DFT results

DD-RSH-CAM predicts that carbon dioxide (CO<sub>2</sub>) (P4<sub>2</sub>/mnm) (at a pressure of 2 GPa) has a theoretical smallest direct gap of 12.70 eV.